Computed values

- tetragonal BCNiTb (P4/nmm, #129): r2SCAN bare conduction-electron plasma energy Ep 3.37 eV, smallest principal Drude plasma energy ħω_p 3.18 eV, lowest plasmon energy 14.40 eV, opaque-surface solar absorptance α_sol 50 %, T_lum (film thickness 10 nm) 27 %, hyperbolic bandwidth 0.00 eV
- Pd2TiSi (Cmcm): r2SCAN bare conduction-electron plasma energy Ep 3.45 eV, smallest principal Drude plasma energy ħω_p 2.76 eV, lowest plasmon energy 17.85 eV, opaque-surface solar absorptance α_sol 43 %, T_lum (film thickness 10 nm) 19 %, hyperbolic bandwidth 0.00 eV
- cubic Cu4MgPt (F-43m, #216): r2SCAN bare conduction-electron plasma energy Ep 5.71 eV, −ε1/ε2 at 633 nm 0.32, opaque-surface solar absorptance α_sol 32 %, T_lum (film thickness 10 nm) 20 %, interband ε2 averaged over 800–2500 nm 41
- orthorhombic Ge2NiY (Immm, #71): r2SCAN bare conduction-electron plasma energy Ep 3.97 eV, smallest principal Drude plasma energy ħω_p 2.87 eV, lowest plasmon energy 16.53 eV, opaque-surface solar absorptance α_sol 46 %, T_lum (film thickness 10 nm) 24 %, hyperbolic bandwidth 0.00 eV